Crystal, Symmetry, Method, Result, measured
cubic Rb₂NaInF₆, No. 225, PET-OMAD-S (machine-learned potential), shear modulus (Hill average) 22.05 GPa; Young's modulus (Hill average) 55.71 GPa; elastic constant C11 76.04 GPa; elastic constant C12 20.80 GPa; elastic constant C44 18.96 GPa; Poisson's ratio (Hill average) 0.263, -
Ba3Al4Si, P63mc, time-dependent LDA, main peak of electron energy loss by TDDFT 11.3 eV, -
tetragonal AgAl₄, No. 87, PBE+SOC, calculated band gap 0.00 eV, -
cubic FeSe₂, No. 205, r2SCAN, density 7.39 g/cm³; cohesive energy 3.51 eV/atom, "density = 7.34 g/cm³ (dzharkenite, pyrite type, from X-ray cell)"